Simulation summary

trigonal GeS2 [P3221, #154] was studied in MACE-MPA-0+D3(BJ) (machine-learned potential), where its cell volume V equals 201.9 Å³ and its number of atoms in the cell equals 9.

HfNH [F-43m] was studied in DFT (PBEsol), where its cell volume V (12 atoms) equals 119.1 Å³ and its volume per atom equals 9.928 Å³.

Within DFT (PBEsol), alpha-FeSi2 is found to have a cell volume V of 36.57 Å³, a number of atoms in the cell of 3 and a volume per atom of 12.19 Å³.

γ-GaSe was studied in rev-vdW-DF2, where its cell volume V (hexagonal axes, Z = 6) equals 298.9 Å³.

Within r2SCAN meta-GGA, monoclinic GePdY2 [P21/m, #11] is found to have a cell volume V (8 atoms) of 184.0 Å³.

Within SevenNet-0 (machine-learned potential), tetragonal MnTe [I-4m2, #119] is found to have a cell volume V of 129.4 Å³ and a number of formula units Z of 2.

Within HSE06 hybrid DFT, monoclinic ordered MgSn0.5Ge0.5N2 [Pc, #7] is found to have a cell volume V of 203.8 Å³ and a number of atoms in the cell of 16.

Within r2SCAN meta-GGA, CrNb2CN2 [P-3m1] is found to have a cell volume V of 62.45 Å³ and a number of atoms in the cell of 6.

Sc3ZnGa3Ge2 [P-62m] was studied in r2SCAN meta-GGA, where its cell volume V equals 158.1 Å³, its number of formula units Z equals 1 and its volume per atom equals 17.56 Å³.

orthorhombic Mg2O7SrTi2 [Imm2, #44] was studied in r2SCAN meta-GGA, where its cell volume V (Z = 2) equals 266.3 Å³.

tetragonal CeCu2Si2 [I4/mmm, #139] was studied in revPBE+D3, where its cell volume V (10 atoms) equals 154.1 Å³ and its volume per atom equals 15.41 Å³.

Within SevenNet-l3i5 (machine-learned potential), monoclinic As2CsO8Ta [C2/m, #12] is found to have a cell volume V of 457.3 Å³ and a number of atoms in the cell of 24.